Computed values

ZnIn3PTe4 (P1) | r²SCAN | lowest zone-centre optic mode frequency (negative when imaginary): 55.94 1/cm
orthorhombic Sr6Ag2Al (Fmmm, No. 69) | r²SCAN | volume per atom: 38.3 Å³/atom
GaH2(BH4) (C2/c), electrons | r²SCAN+SOC | thermoelectric power (TEP) at 300 K with doping of 1e+18 per cubic centimetre: -491 uV/K | thermoelectric power (TEP) at 300 K with doping of 1e+19 per cubic centimetre: -300 uV/K | thermoelectric power (TEP) at 300 K with doping of 1e+20 per cubic centimetre: -153 uV/K | thermoelectric power (TEP) at 300 K with doping of 1e+21 per cubic centimetre: -57 uV/K
tetragonal Pd3Au (I4/mmm, No. 139) | SevenNet-0 (machine-learned potential) | lowest zone-centre optic mode frequency (negative when imaginary): 88.05 1/cm